Calculated properties

HSE06 predicts that an Y_Al-N_i pair in wurtzite AlN (space group P6_3mc, No. 186) (remark: shallow levels aren't counted) has a highest stable charge of 3 e and a lowest stable charge of -3 e.
HSE06 gives Fe on Al's site in α-Al2O3 (space group R-3c) (remark: shallow levels aren't counted) a highest stable charge of 2 e and a lowest stable charge of -2 e.
HSE06 gives the Be_Si defect in 4H-SiC (space group P6_3mc, No. 186) (remark: shallow levels aren't counted) a highest stable charge of 0 e and a lowest stable charge of -2 e.